* Ga4 La1 Ni1 Pd2 in R3̄m: DFT-r2SCAN Pd NQCC (absolute value) 16.9 MHz, highest pure quadrupole resonance frequency of palladium 5.06 MHz
* Ir6 Mo1 Ta1 in P4/mmm: DFT-r2SCAN Mo NQCC (absolute value) 0.147 MHz, highest pure quadrupole resonance frequency of molybdenum 0.044 MHz
* Lu1 Mn1 Rb1 Te3 in Cmcm: r²SCAN+rVV10 Lu NQCC (absolute value) 619 MHz, highest pure quadrupole resonance frequency of lutetium 133 MHz, electric field gradient V_zz at Mn -2.25 ×10²¹ V/m², Mn quadrupolar asymmetry parameter η_Q 0.41, Mn NQCC (absolute value) 17.9 MHz, highest pure quadrupole resonance frequency of manganese 5.22 MHz
* CsRbGeBr4 in I4mm: r²SCAN+rVV10 Rb NQCC (absolute value) 4.61 MHz, highest pure quadrupole resonance frequency of rubidium 2.31 MHz, electric field gradient V_zz at Ge 0.64 ×10²¹ V/m², Ge quadrupolar asymmetry parameter η_Q 0.00, Ge NQCC (absolute value) 3.04 MHz, highest pure quadrupole resonance frequency of germanium 0.506 MHz
* B3 La1 Mg1 O7 in Cmme: DFT-r2SCAN Mg NQCC (absolute value) 11.3 MHz, highest pure quadrupole resonance frequency of magnesium 3.05 MHz
* Au3 Sc1 Sn4 Sr2 in P4̄m2: DFT-r2SCAN Sc NQCC (absolute value) 6.88 MHz, highest pure quadrupole resonance frequency of scandium 1.48 MHz
* Cu1 Hf2 Nb1 in P4/mmm: DFT-r2SCAN Nb NQCC (absolute value) 64.0 MHz, highest pure quadrupole resonance frequency of niobium 10.7 MHz, electric field gradient V_zz at Cu -2.94 ×10²¹ V/m², Cu quadrupolar asymmetry parameter η_Q 0.00, Cu NQCC (absolute value) 15.6 MHz, highest pure quadrupole resonance frequency of copper 7.81 MHz
* Cu1 O21 P6 Ta2 in P2₁/c: r²SCAN+U Ta NQCC (absolute value) 316 MHz, highest pure quadrupole resonance frequency of tantalum 66.8 MHz
* Ir2 Nb2 Sr1 in I4/mmm: DFT-r2SCAN Nb NQCC (absolute value) 88.2 MHz, highest pure quadrupole resonance frequency of niobium 14.7 MHz
* LaPd4Ga2Al in R-3m: DFT-r2SCAN Ga NQCC (absolute value) 20.2 MHz, highest pure quadrupole resonance frequency of gallium 10.1 MHz, electric field gradient V_zz at Al 0.27 ×10²¹ V/m², Al quadrupolar asymmetry parameter η_Q 0.00, Al NQCC (absolute value) 0.953 MHz, highest pure quadrupole resonance frequency of aluminum 0.286 MHz
* C1 F1 O3 Rb1 Sr1 in P6̄m2: DFT-r2SCAN O NQCC (absolute value) 6.94 MHz, highest pure quadrupole resonance frequency of oxygen 1.86 MHz, electric field gradient V_zz at F -0.174 ×10²¹ V/m², F quadrupolar asymmetry parameter η_Q 0.00
* C₂₂H₃₈N₂O₆S₂ in P1̄: r²SCAN+rVV10 S NQCC (absolute value) 1.28 MHz, highest pure quadrupole resonance frequency of sulfur 0.689 MHz
* N4 Ta2 Zr1 in Cmcm: DFT-r2SCAN Ta NQCC (absolute value) 146 MHz, highest pure quadrupole resonance frequency of tantalum 31.2 MHz
* Zr3In3Al2 in P-62m: DFT-r2SCAN In NQCC (absolute value) 151 MHz, highest pure quadrupole resonance frequency of indium 25.2 MHz, electric field gradient V_zz at Al 0.55 ×10²¹ V/m², Al quadrupolar asymmetry parameter η_Q 0.00, Al NQCC (absolute value) 1.96 MHz, highest pure quadrupole resonance frequency of aluminum 0.587 MHz
* Au2 Mg2 Pd1 in C2/m: DFT-r2SCAN Pd NQCC (absolute value) 99.3 MHz, highest pure quadrupole resonance frequency of palladium 29.8 MHz
* BaNiF4 in Cmc21: r²SCAN+U Ni NQCC (absolute value) 16.0 MHz, highest pure quadrupole resonance frequency of nickel 8.14 MHz
* Al1 Ca2 Pd1 in R3m: r²SCAN+rVV10 Al NQCC (absolute value) 11.0 MHz, highest pure quadrupole resonance frequency of aluminum 3.30 MHz
* Ba2GaTiSe5 in Cmc21: r²SCAN+rVV10 Ti NQCC (absolute value) 35.3 MHz, highest pure quadrupole resonance frequency of titanium 7.55 MHz
* Co1 Ga2 Ti6 in P6̄2m: DFT-r2SCAN Ga NQCC (absolute value) 40.5 MHz, highest pure quadrupole resonance frequency of gallium 20.3 MHz
* Ca2 La1 Mg1 N1 in P4/mmm: r²SCAN+rVV10 La NQCC (absolute value) 185 MHz, highest pure quadrupole resonance frequency of lanthanum 39.7 MHz, electric field gradient V_zz at Mg 0.63 ×10²¹ V/m², Mg quadrupolar asymmetry parameter η_Q 0.00, Mg NQCC (absolute value) 3.03 MHz, highest pure quadrupole resonance frequency of magnesium 0.908 MHz
* Mo1 V1 W4 in C2/m: DFT-r2SCAN Mo NQCC (absolute value) 0.332 MHz, highest pure quadrupole resonance frequency of molybdenum 0.099 MHz
* Hf1 Sn1 Ta1 in I4/mmm: DFT-r2SCAN Ta NQCC (absolute value) 1234 MHz, highest pure quadrupole resonance frequency of tantalum 264 MHz, electric field gradient V_zz at Sn -2.84 ×10²¹ V/m², Sn quadrupolar asymmetry parameter η_Q 0.00
* Ce1 Ni1 Np1 O6 in P3̄1c: r²SCAN+U O NQCC (absolute value) 2.23 MHz, highest pure quadrupole resonance frequency of oxygen 0.668 MHz
* K2TiS3 in C2/c: r²SCAN+rVV10 Ti NQCC (absolute value) 7.24 MHz, highest pure quadrupole resonance frequency of titanium 1.55 MHz
* Hf2Co2Sn in P4/mbm: DFT-r2SCAN Co NQCC (absolute value) 44.1 MHz, highest pure quadrupole resonance frequency of cobalt 8.80 MHz, electric field gradient V_zz at Sn 10.8 ×10²¹ V/m², Sn quadrupolar asymmetry parameter η_Q 0.00
* Si10 Ta1 V2 W2 in I4/mmm: DFT-r2SCAN V NQCC (absolute value) 3.90 MHz, highest pure quadrupole resonance frequency of vanadium 0.835 MHz, electric field gradient V_zz at W -15.3 ×10²¹ V/m², W quadrupolar asymmetry parameter η_Q 0.00
* CsAcCoO4 in P21/m: r²SCAN+U Co NQCC (absolute value) 58.2 MHz, highest pure quadrupole resonance frequency of cobalt 12.4 MHz, electric field gradient V_zz at Ac -24.0 ×10²¹ V/m², Ac quadrupolar asymmetry parameter η_Q 0.99
* FrAgCu2Cl4 in I222: r²SCAN+rVV10 Cu NQCC (absolute value) 43.2 MHz, highest pure quadrupole resonance frequency of copper 21.6 MHz, electric field gradient V_zz at Cl -7.99 ×10²¹ V/m², Cl quadrupolar asymmetry parameter η_Q 0.94, Cl NQCC (absolute value) 15.8 MHz, highest pure quadrupole resonance frequency of chlorine 8.97 MHz
* BaZn2(PO4)2 in R-3: DFT-r2SCAN Zn NQCC (absolute value) 3.02 MHz, highest pure quadrupole resonance frequency of zinc 0.906 MHz, electric field gradient V_zz at P -2.75 ×10²¹ V/m², P quadrupolar asymmetry parameter η_Q 0.00
* Ga1 In1 in C2/m: DFT-r2SCAN Ga NQCC (absolute value) 23.1 MHz, highest pure quadrupole resonance frequency of gallium 11.6 MHz
* Ir3 Mg1 Sb4 Sr2 in P4̄m2: DFT-r2SCAN Mg NQCC (absolute value) 0.969 MHz, highest pure quadrupole resonance frequency of magnesium 0.291 MHz
* Mn3 Ni4 Zr2 in C2/m: DFT-r2SCAN Ni NQCC (absolute value) 11.7 MHz, highest pure quadrupole resonance frequency of nickel 6.22 MHz